With PBEsol, we obtain for AgPt [P4/nmm] (2 + 2 superlattice) a resistivity from phonons at 300 K (in the basal plane) of 9.255 μΩ cm, a resistivity from phonons at 300 K (along c) of 15.03 μΩ cm, an electron-phonon coupling constant λ of 0.364 and an electrons' mean free path at 300 K of 10.76 nm.

Calculations on VTaMoRu [P4mm] with r²SCAN yield a resistivity from phonons at 300 K (in the basal plane) of 11.46 μΩ cm, a resistivity from phonons at 300 K (along c) of 12.30 μΩ cm, an electron-phonon coupling constant λ of 0.217 and an electrons' mean free path at 300 K of 17.86 nm.

Calculations on tetragonal SrCuO₂ with PBEsol yield a resistivity from phonons at 300 K (in the basal plane) of 6.604 μΩ cm, a resistivity from phonons at 300 K (along c) of 725.0 μΩ cm, an electron-phonon coupling constant λ of 0.140 and an electrons' mean free path at 300 K of 22.01 nm.